First-principles data

Task: estimate the r2SCAN with spin–orbit coupling result for MgZn2As2 (P-3m1, No. 164) (remark: The undoped crystal's own electrons and holes change the coefficient by 10 μV/K or more up to 10¹⁹ per cm³ at 600 K and up to 10²⁰ at 900 K, and the second set's often at heavier doping and lower temperature too. Those values, of which some even have their sign reversed, hang on the gap, and on giving electrons and holes the same relaxation time. r2SCAN usually makes a gap too narrow. HSE06 gives these bands a gap of 0.58 eV).
Answer: Seebeck coefficient Sa of the undoped material at 300 K -428 uV/K, Seebeck coefficient Sa of the undoped material at 600 K -279 uV/K, Seebeck coefficient Sa of the undoped material at 900 K -219 uV/K, intrinsic Seebeck coefficient along the c axis at 300 K -599 uV/K, intrinsic Seebeck coefficient along the c axis at 600 K -332 uV/K and intrinsic Seebeck coefficient along the c axis at 900 K -238 uV/K

Task: estimate the HSE06 with spin–orbit coupling result for Ba3Sr3As4P2 (P-62m, No. 189).
Answer: Seebeck coefficient Sa of the undoped material at 600 K 119 uV/K, Seebeck coefficient Sa of the undoped material at 900 K 81 uV/K, intrinsic Seebeck coefficient along the c axis at 600 K -569 uV/K and intrinsic Seebeck coefficient along the c axis at 900 K -462 uV/K

Task: estimate the HSE06 with spin–orbit coupling result for Nb2NiSe2S4 (C2/m).
Answer: Seebeck coefficient S of the undoped material in its most conductive direction at 300 K -6 uV/K, Seebeck coefficient S of the undoped material in its most conductive direction at 600 K -6 uV/K, Seebeck coefficient S of the undoped material in its most conductive direction at 900 K -6 uV/K and thermopower S at 600 K (undoped, direction of second-highest electrical conductivity) 1 uV/K

Q: What does HSE06 with spin–orbit coupling give for Ba2ZrTiS6 (R-3m, No. 166)?
A: The Seebeck coefficient S of the undoped material at 600 K is -250 uV/K and the Seebeck coefficient S of the undoped material at 900 K is -169 uV/K.

Task: estimate the HSE06 with spin–orbit coupling result for Cd2TeSe (I-42d, No. 122).
Answer: Seebeck coefficient S of the undoped material at 900 K -517 uV/K

Q: What does r2SCAN with spin–orbit coupling give for PtSiS (Pca21, No. 29)?
A: The Seebeck coefficient Sa of the undoped material at 900 K is -271 uV/K, the undoped thermopower at 900 K with ∇T along b is -28 uV/K and the intrinsic Seebeck coefficient along the c axis at 900 K is -340 uV/K.

Task: estimate the r2SCAN with spin–orbit coupling result for GeSb4S7 (P21/m, No. 11) (remark: The undoped crystal's own electrons and holes change the coefficient by 10 μV/K or more up to 10¹⁸ per cm³ at 900 K, and the second set's often at heavier doping and lower temperature too. Those values hang on the gap, and on giving electrons and holes the same relaxation time. r2SCAN usually makes a gap too narrow. HSE06 gives these bands a gap of 1.58 eV).
Answer: Seebeck coefficient S of the undoped material in its most conductive direction at 600 K -718 uV/K, Seebeck coefficient S of the undoped material in its most conductive direction at 900 K -470 uV/K, thermopower S at 600 K (undoped, direction of second-highest electrical conductivity) 87 uV/K and undoped Seebeck coefficient along the third-best conducting direction at 600 K -315 uV/K

Task: estimate the HSE06 with spin–orbit coupling result for Bi2Te2S (P21/m, No. 11).
Answer: Seebeck coefficient S of the undoped material at 300 K -266 uV/K, Seebeck coefficient S of the undoped material at 600 K -194 uV/K and Seebeck coefficient S of the undoped material at 900 K -175 uV/K

Q: What does HSE06 with spin–orbit coupling give for LaAuSb2 (P4/nmm, No. 129)?
A: The intrinsic Seebeck coefficient along the c axis at 600 K is 36 uV/K and the intrinsic Seebeck coefficient along the c axis at 900 K is 55 uV/K.

Q: What does HSE06 with spin–orbit coupling give for SrAu2SnSe4 (I222, No. 23)?
A: The Seebeck coefficient Sa of the undoped material at 600 K is -775 uV/K, the Seebeck coefficient Sa of the undoped material at 900 K is -406 uV/K, the undoped thermopower at 900 K with ∇T along b is 142 uV/K, the intrinsic Seebeck coefficient along the c axis at 600 K is 487 uV/K and the intrinsic Seebeck coefficient along the c axis at 900 K is 446 uV/K.

Task: estimate the HSE06 with spin–orbit coupling result for Ag2HgGeTe3S (Cm, No. 8).
Answer: undoped Seebeck coefficient along the third-best conducting direction at 300 K -546 uV/K, undoped Seebeck coefficient along the third-best conducting direction at 600 K -319 uV/K and undoped Seebeck coefficient along the third-best conducting direction at 900 K -178 uV/K

Q: What does HSE06 with spin–orbit coupling give for Y4C3 (I-43d)?
A: The Seebeck coefficient S of the undoped material at 600 K is 151 uV/K and the Seebeck coefficient S of the undoped material at 900 K is 177 uV/K.